DFT results

1. SeF (P1): r2SCAN+rVV10 m*_DOS (electrons) 1.6 m_0, effective density of states in the conduction band at 300 K 5e+19 cm⁻³, energy separation to the next conduction band 0.41 eV, mh* 2.5 m_0, valence band DOS mass 5.3 m_0, Nv at 300 K 3.1e+20 cm⁻³
2. Be₃Sb₂P₄ (P222₁): r2SCAN+rVV10 density ρ 3.72 g/cc, formation energy ΔEcp relative to the most competing phases 88 meV/atom, cohesive energy of the solid 3.70 eV/atom, N(EF) 0.02 per eV per atom
3. BiZn₂Rh₅La₂ (P4/mbm): r²SCAN calculated E_gap with SO coupling 0.00 eV
4. Cs3MgF5 (I4/mcm): HSE06 calculated band-gap energy 7.1 eV
5. In₃Y₃Se₅S (Cm): PBEsol (remark: doubtful) static relative permittivity 32
6. Cd₂MnHf₂ (I4/mmm): r²SCAN maximum magnetic moment on an individual atom 3.54 Bohr magnetons, saturation magnetic polarisation Js 0.00 T, absolute spin polarisation at the Fermi level 0.00 %, energy of the lowest non-ferromagnetic order relative to the ferromagnetic state -10 meV per magnetic atom
7. Ni2Pt2Cu (Immm): r²SCAN density of states at the Fermi level with spin-orbit coupling 0.79 per eV per atom, cohesive energy including spin-orbit coupling 4.70 eV/atom
8. Bi₂Ge₃O₉ (P6₃/m): rVV10 E_f -1.6 eV/atom